{"formula": "Sr2ZnSbP", "sg": "P21/m", "case": "O on P's site", "xc": "r2SCAN+rVV10 with HSE06 band edges", "(+1/0) thermodynamic transition level above the valence band edge [eV]": 0.62, "donor ionization energy (+1/0) [eV]": 0.38, "acceptor ionization energy (0/-1) [eV]": 0.84, "(0/-1) thermodynamic transition level below the conduction band edge [eV]": 0.16}
{"formula": "ZnBeSe2", "sg": "I-42d", "case": "Be_i center", "xc": "HSE06", "(+2/0) thermodynamic transition level above the valence band edge [eV]": 2.44, "(+2/0) thermodynamic transition level below the conduction band edge [eV]": 1.17, "acceptor ionization energy (0/-1) [eV]": 3.06, "(0/-1) thermodynamic transition level below the conduction band edge [eV]": 0.55, "(-1/-2) thermodynamic transition level above the valence band edge [eV]": 3.09, "(-1/-2) thermodynamic transition level below the conduction band edge [eV]": 0.52}
{"formula": "DyOF", "sg": "R-3m", "case": "F_i center", "xc": "HSE06", "remark": "4f levels left out", "(+1/-1) thermodynamic transition level above the valence band edge [eV]": 1.68, "(+1/-1) thermodynamic transition level below the conduction band edge [eV]": 4.98}
{"formula": "CaMg3GeN4", "sg": "Cm", "case": "Li_Mg center, site 2a at 0.79 0 0.15", "xc": "r2SCAN with HSE06 band edges", "remark": "further charges may be stable", "acceptor ionization energy (0/-1) [eV]": 0.73, "(0/-1) thermodynamic transition level below the conduction band edge [eV]": 1.59}
{"formula": "YOF", "sg": "Pnma", "case": "Ni on Y's site", "xc": "DD-RSH-CAM", "(-2/-3) thermodynamic transition level above the valence band edge [eV]": 8.15, "(-2/-3) thermodynamic transition level below the conduction band edge [eV]": 0.36}
{"formula": "CaAl2O4", "sg": "P2_1/c", "case": "H_i center", "xc": "DD-RSH-CAM", "(+1/-1) thermodynamic transition level above the valence band edge [eV]": 6.12, "(+1/-1) thermodynamic transition level below the conduction band edge [eV]": 2.41}
{"formula": "Ba2ZrTiO6", "sg": "Fm-3m", "case": "H_i center", "xc": "HSE06", "remark": "further charges may be stable", "(+1/0) thermodynamic transition level above the valence band edge [eV]": 3.74, "donor ionization energy (+1/0) [eV]": 0.12}
{"formula": "AgMg2AlTe4", "sg": "I-42m", "case": "vanadium substituting for Mg", "xc": "DD-RSH-CAM", "(+1/0) thermodynamic transition level above the valence band edge [eV]": 0.26, "donor ionization energy (+1/0) [eV]": 2.95}
{"formula": "a-Zr–Al–O (18.2 at.% Zr, 18.2 at.% Al and 63.6 at.% O)", "case": "C_O center, mean over sites", "xc": "r²SCAN", "remark": "the same calculation in HSE06 failed its lab check; a learned potential made the glass", "(0/-2) thermodynamic transition level above the valence band edge [eV]": 2.66, "(+2/-1) thermodynamic transition level above the valence band edge [eV]": 2.31, "(+1/-2) thermodynamic transition level above the valence band edge [eV]": 2.55}
{"formula": "LaAs2", "sg": "P21/c", "case": "Se on As's site, site 4e at 0.46 0.15 0.67", "xc": "r2SCAN+rVV10 with HSE06 band edges", "(+1/0) thermodynamic transition level above the valence band edge [eV]": 0.10, "donor ionization energy (+1/0) [eV]": 0.30, "acceptor ionization energy (0/-1) [eV]": 0.13, "(0/-1) thermodynamic transition level below the conduction band edge [eV]": 0.27}
{"formula": "SnGeO4", "sg": "Cmmm", "case": "N_O center, site 4h at 0.21 0 0.5", "xc": "r2SCAN with HSE06 band edges", "remark": "further charges may be stable", "acceptor ionization energy (0/-1) [eV]": 2.29, "(0/-1) thermodynamic transition level below the conduction band edge [eV]": 0.68}
{"formula": "alpha-Al2O3", "sg": "R-3c", "case": "Zn on Al's site", "xc": "PBE0", "(+1/0) thermodynamic transition level above the valence band edge [eV]": 0.92, "acceptor ionization energy (0/-1) [eV]": 1.38}
{"formula": "Ag5(PO4)Se", "sg": "P4/nmm", "case": "Sr_Ag center, site 2c at 0.25 0.25 0.03", "xc": "r2SCAN with HSE06 band edges", "remark": "further charges may be stable", "(+1/0) thermodynamic transition level above the valence band edge [eV]": 1.33, "donor ionization energy (+1/0) [eV]": 0.02}
{"formula": "tetragonal BaTiO3", "case": "V_Ba center", "xc": "r2SCAN with HSE06 band edges", "remark": "By its imaginary polar vibration the perfect crystal would distort at 0 K, and these numbers are for the undistorted form", "(+2/+1) thermodynamic transition level above the valence band edge [eV]": 0.48, "(+2/+1) thermodynamic transition level below the conduction band edge [eV]": 2.83}
{"formula": "ScWN3", "sg": "R3c", "case": "interstitial W", "xc": "r2SCAN with HSE06 band edges", "remark": "further charges may be stable", "(+6/+4) thermodynamic transition level above the valence band edge [eV]": 1.65, "(+6/+4) thermodynamic transition level below the conduction band edge [eV]": 0.79, "(+4/+3) thermodynamic transition level above the valence band edge [eV]": 2.40, "(+4/+3) thermodynamic transition level below the conduction band edge [eV]": 0.04, "(+3/+2) thermodynamic transition level above the valence band edge [eV]": 2.42, "(+3/+2) thermodynamic transition level below the conduction band edge [eV]": 0.02}
{"formula": "stannite Ag2CdSnS4", "case": "Li_Cd center", "xc": "r2SCAN+rVV10 with HSE06 band edges", "acceptor ionization energy (0/-1) [eV]": 0.09, "(0/-1) thermodynamic transition level below the conduction band edge [eV]": 1.22}
{"formula": "Sc2(CN2)3", "sg": "R-3c", "case": "Mg_Sc center", "xc": "r2SCAN with HSE06 band edges", "remark": "further charges may be stable", "acceptor ionization energy (0/-1) [eV]": 1.01, "(0/-1) thermodynamic transition level below the conduction band edge [eV]": 3.66}
{"formula": "La4Bi2S9", "sg": "Pnma", "case": "Pb_Bi center, site 4c at 0.43 0.25 0.44", "xc": "r2SCAN+rVV10 with HSE06 band edges", "remark": "further charges may be stable", "(+1/-1) thermodynamic transition level above the valence band edge [eV]": 0.27, "(+1/-1) thermodynamic transition level below the conduction band edge [eV]": 1.44}
{"formula": "Mg3TeO6", "sg": "R-3", "case": "Sb_Te center, site 3a at 0 0 0", "xc": "DD-RSH-CAM", "remark": "further charges may be stable", "acceptor ionization energy (0/-1) [eV]": 2.17, "(0/-1) thermodynamic transition level below the conduction band edge [eV]": 5.06}
{"formula": "ZrMo2O8", "sg": "C2/m", "case": "O_i center", "xc": "HSE06", "(+4/+3) thermodynamic transition level above the valence band edge [eV]": 0.13, "(+4/+3) thermodynamic transition level below the conduction band edge [eV]": 4.29, "(+3/+2) thermodynamic transition level above the valence band edge [eV]": 0.89, "(+3/+2) thermodynamic transition level below the conduction band edge [eV]": 3.54, "(+2/+1) thermodynamic transition level above the valence band edge [eV]": 1.09, "(+2/+1) thermodynamic transition level below the conduction band edge [eV]": 3.34}
{"formula": "Zn5SeS4", "sg": "I-4m2", "case": "S_Zn center, site 4e at 0 0 0.2", "xc": "HSE06", "(-1/-2) thermodynamic transition level above the valence band edge [eV]": 2.01, "(-1/-2) thermodynamic transition level below the conduction band edge [eV]": 1.04}
{"formula": "ZnAl2S4", "sg": "Fd-3m", "case": "In on Zn's site", "xc": "HSE06", "(+1/-1) thermodynamic transition level above the valence band edge [eV]": 3.04, "(+1/-1) thermodynamic transition level below the conduction band edge [eV]": 0.39}
{"formula": "wurtzite CdSe", "sg": "P63mc", "case": "Cd vacancy", "xc": "r2SCAN+rVV10 with HSE06 band edges", "remark": "further charges may be stable", "(-1/-2) thermodynamic transition level above the valence band edge [eV]": 0.84, "(-1/-2) thermodynamic transition level below the conduction band edge [eV]": 0.75}
{"formula": "Cu2ZnSnSeS3", "sg": "P1", "case": "Li_Zn center", "xc": "r2SCAN with HSE06 band edges", "acceptor ionization energy (0/-1) [eV]": 0.06, "(0/-1) thermodynamic transition level below the conduction band edge [eV]": 1.10}